At the r2SCAN level, Mg2Pd (Fd-3m) shows a phonon contribution to the entropy (T = 50 K) of 9.3 J/(mol K), a phonon contribution to the entropy (T = 100 K) of 31.5 J/(mol K), a phonon contribution to the entropy (T = 200 K) of 69.9 J/(mol K), a phonon contribution to the entropy (T = 298 K) of 96.9 J/(mol K), a phonon contribution to the entropy (T = 600 K) of 147.0 J/(mol K) and a phonon contribution to the entropy (T = 1000 K) of 184.8 J/(mol K).
At the r2SCAN level, Sr$_2$Sn$_3$O$_8$ (C2/m) shows a phonon contribution to the entropy (T = 50 K) of 18 J/(mol K), a phonon contribution to the entropy (T = 100 K) of 69 J/(mol K), a phonon contribution to the entropy (T = 200 K) of 176 J/(mol K), a phonon contribution to the entropy (T = 298 K) of 266 J/(mol K), a phonon contribution to the entropy (T = 600 K) of 465 J/(mol K) and a phonon contribution to the entropy (T = 1000 K) of 624 J/(mol K).
According to r²SCAN+rVV10, C$_3$H$_9$BF$_3$P (P2$_1$/m) has a C$_V$,m at 50 K of 44 J/(mol K), a C$_V$,m at 100 K of 87 J/(mol K), a C$_V$,m at 200 K of 143 J/(mol K), a C$_V$,m at 298 K of 184 J/(mol K), a C$_V$,m at 600 K of 270 J/(mol K) and a C$_V$,m at 1000 K of 330 J/(mol K).
According to r2SCAN, YMg$_2$Co (P$\bar{1}$) has a distance to the convex hull of 80 meV/atom, a cohesive energy of 3.10 eV/atom, a density of states at the Fermi level of 0.64 per eV per atom, a Sommerfeld parameter γ from the bare DOS at E$_F$ of 6.00 mJ/(mol K²) and a calculated density of 3.81 g/cc.
According to r2SCAN, YBi$_2$SbO$_8$ (Cmmm) has a distance to the convex hull of 103 meV/atom, a cohesive energy of 4.59 eV/atom, a density of states at the Fermi level of 0.16 per eV per atom, a Sommerfeld parameter γ from the bare DOS at E$_F$ of 4.4 mJ/(mol K²), a calculated density of 7.34 g/cc and a ΔE$_f$ with SOC of -1.674 eV/atom.
At the r²SCAN+rVV10 level, Ca3PCl3 (Pm-3m) shows a phonon contribution to the entropy (T = 50 K) of 23.1 J/(mol K), a phonon contribution to the entropy (T = 100 K) of 75.6 J/(mol K), a phonon contribution to the entropy (T = 200 K) of 166.6 J/(mol K), a phonon contribution to the entropy (T = 298 K) of 229.6 J/(mol K), a phonon contribution to the entropy (T = 600 K) of 347.9 J/(mol K) and a phonon contribution to the entropy (T = 1000 K) of 436.1 J/(mol K).
According to r2SCAN, Hf4AlC3 (P63/mmc) has a C$_V$,m at 50 K of 32.8 J/(mol K), a C$_V$,m at 100 K of 82.4 J/(mol K), a C$_V$,m at 200 K of 131.2 J/(mol K), a C$_V$,m at 298 K of 158.4 J/(mol K), a C$_V$,m at 600 K of 186.4 J/(mol K) and a C$_V$,m at 1000 K of 194.4 J/(mol K).
At the r2SCAN level, Ni$_8$Si$_2$P (Immm) shows a distance to the convex hull of 91 meV/atom, a cohesive energy of 4.92 eV/atom, a density of states at the Fermi level of 0.47 per eV per atom, a Sommerfeld parameter γ from the bare DOS at E$_F$ of 12.2 mJ/(mol K²) and a calculated density of 7.81 g/cc.
At the r2SCAN level, RhPd2Sn4 (C2/m) shows a distance to the convex hull of 67 meV/atom, a cohesive energy of 4.21 eV/atom, a density of states at the Fermi level of 0.33 per eV per atom, a Sommerfeld parameter γ from the bare DOS at E$_F$ of 5.53 mJ/(mol K²), a calculated density of 9.08 g/cc and a ΔE$_f$ with SOC of -0.390 eV/atom.
According to PBEsol+DMFT, Ru2Si (P-62m) has a Sommerfeld coefficient of 6.126 mJ/(mol K²).
At the r2SCAN level, LaMgAuZn (F$\bar{4}$3m) shows a distance to the convex hull of 55 meV/atom, a cohesive energy of 3.18 eV/atom, a density of states at the Fermi level of 0.49 per eV per atom, a Sommerfeld parameter γ from the bare DOS at E$_F$ of 4.60 mJ/(mol K²), a calculated density of 7.86 g/cc and a ΔE$_f$ with SOC of -0.554 eV/atom.
According to PBEsol+DMFT, a (101) film of Pt3Ga (about 9 Å thick, with Ni for the outermost Pt) has a Sommerfeld coefficient of 16.620 mJ/(mol K²).
According to r2SCAN, Hf$_4$TaC$_5$ (R$\bar{3}$m) has a distance to the convex hull of 12 meV/atom, a cohesive energy of 8.17 eV/atom, a density of states at the Fermi level of 0.18 per eV per atom, a Sommerfeld parameter γ from the bare DOS at E$_F$ of 4.3 mJ/(mol K²), a calculated density of 13.02 g/cc and a ΔE$_f$ with SOC of -1.025 eV/atom.
At the r2SCAN level, Ni2Rh2AsP (P4mm) shows a distance to the convex hull of 3 meV/atom, a cohesive energy of 4.97 eV/atom, a density of states at the Fermi level of 0.13 per eV per atom, a Sommerfeld parameter γ from the bare DOS at E$_F$ of 1.86 mJ/(mol K²) and a calculated density of 9.52 g/cc.
At the r²SCAN+rVV10 level, amorphous As$_4$Te$_5$Se (remark: a learned potential made the glass) shows a phonon contribution to the entropy at room temperature of 5.57 k_B per atom and a vibrational zero-point energy of 21.4 meV/atom.
According to PBEsol+DMFT at 600 K with a fixed double counting, Fe6Ga2B (Fm-3m) (double counting: fixed, bands: pbesol, kelvin: 600) has a magnetic-ion contribution to the states at the poorer edge of the DMFT gap (0 if there is no gap or a wide band sets it) of 0.00 % and an electronic heat capacity coefficient by DMFT of 236.7 mJ/(mol K²).